TlH2Cl3 [No. 15] | DFT (r2SCAN) | EFG Vzz (Tl) -6.10 ×10²¹ V/m² | EFG asymmetry parameter η at the Tl site 0.26 | EFG Vzz (H) 1.39 ×10²¹ V/m² | EFG asymmetry parameter η at the H site 0.01 | H quadrupolar coupling magnitude 0.096 MHz | highest ν_NQR(H) 0.073 MHz
La-Ti-Ir-Ga compound LaTiIr2Ga [No. 119] | DFT (r2SCAN) | EFG Vzz (La) 10.8 ×10²¹ V/m² | EFG asymmetry parameter η at the La site 0.00 | La quadrupolar coupling magnitude 53.6 MHz | highest ν_NQR(La) 11.5 MHz | EFG Vzz (Ti) 0.90 ×10²¹ V/m² | EFG asymmetry parameter η at the Ti site 0.00
calcium nickel silicide CaNi5Si3 [No. 63] | DFT (r2SCAN) | EFG Vzz (Ca) 0.01 ×10²¹ V/m²
Sr4Sb2O [No. 11] | r2SCAN+rVV10 | EFG Vzz (O) -0.82 ×10²¹ V/m² | EFG asymmetry parameter η at the O site 0.11 | O quadrupolar coupling magnitude 0.507 MHz | highest ν_NQR(O) 0.152 MHz
Pt-Zn-Sn compound PtZnSn [No. 62] | DFT (r2SCAN) | EFG Vzz (Zn) 2.57 ×10²¹ V/m² | EFG asymmetry parameter η at the Zn site 0.03 | Zn quadrupolar coupling magnitude 7.59 MHz | highest ν_NQR(Zn) 2.28 MHz | EFG Vzz (Sn) -4.63 ×10²¹ V/m² | EFG asymmetry parameter η at the Sn site 0.31
Ra(OH)2·3H2O [No. 62] | r2SCAN+rVV10 | EFG Vzz (Ra) -7.85 ×10²¹ V/m² | EFG asymmetry parameter η at the Ra site 0.54
Nb-V-Mo compound Nb2V3Mo3 [No. 71] | DFT (r2SCAN) | EFG Vzz (Nb) -4.68 ×10²¹ V/m² | EFG asymmetry parameter η at the Nb site 0.92 | Nb quadrupolar coupling magnitude 36.2 MHz | highest ν_NQR(Nb) 5.60 MHz
Ti4GeSi3 [No. 11] | DFT (r2SCAN) | EFG Vzz (Ge) -4.18 ×10²¹ V/m² | EFG asymmetry parameter η at the Ge site 0.65 | Ge quadrupolar coupling magnitude 19.8 MHz | highest ν_NQR(Ge) 3.19 MHz
GaTi8N4 [I4/m] | DFT (r2SCAN) | EFG Vzz (Ga) 3.26 ×10²¹ V/m² | EFG asymmetry parameter η at the Ga site 0.00 | Ga quadrupolar coupling magnitude 13.5 MHz | highest ν_NQR(Ga) 6.75 MHz | EFG Vzz (N) -0.57 ×10²¹ V/m² | EFG asymmetry parameter η at the N site 0.87
Nd-Ni-Ga compound Nd3Ni6Ga2 [No. 229] | DFT (r2SCAN) | EFG Vzz (Ni) -2.40 ×10²¹ V/m² | EFG asymmetry parameter η at the Ni site 0.01 | Ni quadrupolar coupling magnitude 9.40 MHz | highest ν_NQR(Ni) 4.70 MHz | EFG Vzz (Ga) 3.30 ×10²¹ V/m² | EFG asymmetry parameter η at the Ga site 0.00
calcium rhodium boride Ca2Rh2B [No. 15] | DFT (r2SCAN) | EFG Vzz (B) 1.04 ×10²¹ V/m² | EFG asymmetry parameter η at the B site 0.80 | B quadrupolar coupling magnitude 1.02 MHz | highest ν_NQR(B) 0.560 MHz
Ag4SbS4 [Cmcm] | DFT (r2SCAN) | EFG Vzz (Sb) -5.56 ×10²¹ V/m² | EFG asymmetry parameter η at the Sb site 0.86 | Sb quadrupolar coupling magnitude 73.0 MHz | highest ν_NQR(Sb) 19.8 MHz
yttrium magnesium platinum germanide Y2MgPt3Ge4 [No. 115] | DFT (r2SCAN) | EFG Vzz (Y) 4.99 ×10²¹ V/m² | EFG asymmetry parameter η at the Y site 0.22 | EFG Vzz (Mg) -0.30 ×10²¹ V/m² | EFG asymmetry parameter η at the Mg site 0.00 | Mg quadrupolar coupling magnitude 1.45 MHz | highest ν_NQR(Mg) 0.436 MHz
Ba-Ca-Cu-Ga compound BaCaCuGa [No. 160] | r2SCAN+rVV10 | EFG Vzz (Ba) -5.41 ×10²¹ V/m² | EFG asymmetry parameter η at the Ba site 0.00 | Ba quadrupolar coupling magnitude 30.9 MHz | highest ν_NQR(Ba) 15.4 MHz | EFG Vzz (Ca) 1.52 ×10²¹ V/m² | EFG asymmetry parameter η at the Ca site 0.00
V3AsTe3 [No. 176] | DFT (r2SCAN) | EFG Vzz (V) 1.35 ×10²¹ V/m² | EFG asymmetry parameter η at the V site 0.64 | V quadrupolar coupling magnitude 1.70 MHz | highest ν_NQR(V) 0.349 MHz | EFG Vzz (As) -2.29 ×10²¹ V/m² | EFG asymmetry parameter η at the As site 0.00
Au-Ga-Bi compound Au3Ga2Bi [No. 59] | DFT (r2SCAN) | EFG Vzz (Ga) -7.88 ×10²¹ V/m² | EFG asymmetry parameter η at the Ga site 0.91 | Ga quadrupolar coupling magnitude 32.6 MHz | highest ν_NQR(Ga) 18.4 MHz | EFG Vzz (Bi) 28.3 ×10²¹ V/m² | EFG asymmetry parameter η at the Bi site 0.25
CuCo2(PO4)2 [No. 2] | r2SCAN+U | EFG Vzz (Cu) -9.25 ×10²¹ V/m² | EFG asymmetry parameter η at the Cu site 0.09 | Cu quadrupolar coupling magnitude 49.2 MHz | highest ν_NQR(Cu) 24.6 MHz | EFG Vzz (Co) -7.08 ×10²¹ V/m² | EFG asymmetry parameter η at the Co site 0.36
TlGdSiSe4 [No. 4] | r2SCAN+rVV10 | EFG Vzz (Tl) 7.19 ×10²¹ V/m² | EFG asymmetry parameter η at the Tl site 0.61 | EFG Vzz (Gd) -6.91 ×10²¹ V/m² | EFG asymmetry parameter η at the Gd site 0.78 | Gd quadrupolar coupling magnitude 212 MHz | highest ν_NQR(Gd) 116 MHz
ZnInGaTe2S2 [No. 5] | r2SCAN+rVV10 | EFG Vzz (Te) -28.5 ×10²¹ V/m² | EFG asymmetry parameter η at the Te site 0.49 | EFG Vzz (S) -10.2 ×10²¹ V/m² | EFG asymmetry parameter η at the S site 0.31 | S quadrupolar coupling magnitude 17.1 MHz | highest ν_NQR(S) 8.70 MHz
Pb5Bi2Te8 [P-3m1] | r2SCAN+rVV10 | EFG Vzz (Bi) -0.35 ×10²¹ V/m² | EFG asymmetry parameter η at the Bi site 0.00 | Bi quadrupolar coupling magnitude 3.58 MHz | highest ν_NQR(Bi) 0.596 MHz
LaAgAl4Ge2 [R-3m] | DFT (r2SCAN) | EFG Vzz (Ge) -2.91 ×10²¹ V/m² | EFG asymmetry parameter η at the Ge site 0.00 | Ge quadrupolar coupling magnitude 13.8 MHz | highest ν_NQR(Ge) 2.30 MHz
cobalt nickel arsenide Co2Ni3As2 [No. 72] | DFT (r2SCAN) | EFG Vzz (Co) 3.42 ×10²¹ V/m² | EFG asymmetry parameter η at the Co site 0.86 | Co quadrupolar coupling magnitude 34.7 MHz | highest ν_NQR(Co) 6.86 MHz | EFG Vzz (As) -7.06 ×10²¹ V/m² | EFG asymmetry parameter η at the As site 0.40
manganese ruthenium zinc nitride Mn2RuZnN [No. 123] | DFT (r2SCAN) | EFG Vzz (N) 0.44 ×10²¹ V/m² | EFG asymmetry parameter η at the N site 0.00 | N quadrupolar coupling magnitude 0.218 MHz | highest ν_NQR(N) 0.164 MHz
cesium sodium cerium iodide CsNa2CeI6 [No. 146] | r2SCAN+U | EFG Vzz (Cs) 3.56 ×10²¹ V/m² | EFG asymmetry parameter η at the Cs site 0.00 | Cs quadrupolar coupling magnitude 0.295 MHz | highest ν_NQR(Cs) 0.063 MHz
Mg-Pd-Ga compound Mg3Pd4Ga2 [No. 164] | DFT (r2SCAN) | EFG Vzz (Ga) 1.75 ×10²¹ V/m² | EFG asymmetry parameter η at the Ga site 0.03 | Ga quadrupolar coupling magnitude 7.23 MHz | highest ν_NQR(Ga) 3.62 MHz
scandium niobium carbide Sc2NbC2 [No. 166] | DFT (r2SCAN) | EFG Vzz (Sc) 0.34 ×10²¹ V/m² | EFG asymmetry parameter η at the Sc site 0.00 | Sc quadrupolar coupling magnitude 1.80 MHz | highest ν_NQR(Sc) 0.387 MHz | EFG Vzz (Nb) -3.79 ×10²¹ V/m² | EFG asymmetry parameter η at the Nb site 0.00
Y-In-Sn compound Y2InSn2 [No. 127] | DFT (r2SCAN) | EFG Vzz (Y) 5.32 ×10²¹ V/m² | EFG asymmetry parameter η at the Y site 0.25 | EFG Vzz (In) -5.88 ×10²¹ V/m² | EFG asymmetry parameter η at the In site 0.00 | In quadrupolar coupling magnitude 110 MHz | highest ν_NQR(In) 18.3 MHz
protactinium plutonium molybdenum oxide PaPuMoO6 [No. 163] | r2SCAN+U | EFG Vzz (Mo) 0.42 ×10²¹ V/m² | EFG asymmetry parameter η at the Mo site 0.00 | Mo quadrupolar coupling magnitude 0.225 MHz | highest ν_NQR(Mo) 0.067 MHz | EFG Vzz (O) 3.59 ×10²¹ V/m² | EFG asymmetry parameter η at the O site 0.64
silver(I) nitrite [No. 44] | r2SCAN+rVV10 | EFG Vzz (Ag) 12.9 ×10²¹ V/m² | EFG asymmetry parameter η at the Ag site 0.83 | EFG Vzz (N) -9.46 ×10²¹ V/m² | EFG asymmetry parameter η at the N site 0.18 | N quadrupolar coupling magnitude 4.67 MHz | highest ν_NQR(N) 3.71 MHz
Cs3RbOCl2 [No. 71] | r2SCAN+rVV10 | EFG Vzz (Rb) -20.1 ×10²¹ V/m² | EFG asymmetry parameter η at the Rb site 0.20 | Rb quadrupolar coupling magnitude 64.8 MHz | highest ν_NQR(Rb) 32.6 MHz | EFG Vzz (O) -1.80 ×10²¹ V/m² | EFG asymmetry parameter η at the O site 0.15
CaY3Al2 [Pmma] | DFT (r2SCAN) | EFG Vzz (Ca) 0.22 ×10²¹ V/m² | EFG asymmetry parameter η at the Ca site 0.39 | Ca quadrupolar coupling magnitude 0.221 MHz | highest ν_NQR(Ca) 0.047 MHz
ytterbium americium tantalum oxide Yb2AmTaO6 [No. 14] | DFT (r2SCAN) | EFG Vzz (Ta) -11.1 ×10²¹ V/m² | EFG asymmetry parameter η at the Ta site 0.59 | Ta quadrupolar coupling magnitude 854 MHz | highest ν_NQR(Ta) 176 MHz